{"formula": "(110)-oriented LiAsN₂ surface", "sg": "I4̄2d", "case": "against: water", "xc": "HSE06, as a correction to r2SCAN+rVV10", "remark": "a learned potential puts a cut that couldn't be used 0.29 J/m² lower", "E_vac − E_VBM (HSE06) [eV]": 7.47, "surface HSE06 electron affinity [eV]": 2.39}
{"formula": "(011)-oriented Pb₂UO₅ surface", "sg": "Immm", "xc": "HSE06, as a correction to r2SCAN+rVV10", "E_vac − E_VBM (HSE06) [eV]": 6.25, "surface HSE06 electron affinity [eV]": 3.05}